Calculated properties

rhombohedral Ag₃Co₃O₄ [R3̄m] / DFT-PBEsol (remark: not the ground state) / theoretical bandgap energy: 0.00 eV
AlB2-type YSi₂, +1.6% axial strain along [0001] at fixed cross-section / MN12-SX / theoretical bandgap energy: 0.00 eV; vs observed: unstrained YSi2 (phase not stated): band gap 0 eV (metallic, no gap)
monoclinic CuScSSe [C2/m] / HISS / theoretical bandgap energy: 2.24 eV
HfVF6 [Fm-3m] / DFT-HSE06 / theoretical bandgap energy: 3.87 eV
Sr2Cu2Sn3 [Cmcm] / DFT-r2SCAN / theoretical bandgap energy: 0.00 eV
triclinic C₂₆H₃₆B₁₀O₈ [P1̄] / DFT-HSE06 / theoretical bandgap energy: 4.44 eV
monoclinic GaInZnGeN₄ [Pm] / optB88-vdW / theoretical bandgap energy: 0.00 eV
monoclinic GaAsO₄ [P2₁/c] / PBEsol0 / theoretical bandgap energy: 3.73 eV
orthorhombic CdRa₂O₃ [Pnma] / DFT-HSE06 / theoretical bandgap energy: 2.96 eV
triclinic C₃₂H₃₄N₂O₂S₂ [P1̄] / DFT-HSE06 / theoretical bandgap energy: 1.11 eV
tetragonal EuCa₂AsCl₃ [P4/mmm] / DFT-HSE06 / theoretical bandgap energy: 1.34 eV
Na2YInBr6 [R3] / DFT-HSE06 / theoretical bandgap energy: 4.06 eV